Task: estimate the r2SCAN result for monoclinic Bi₂Ba in C2/m, No. 12.
Answer: shortest interatomic distance involving Bi 3.125 Å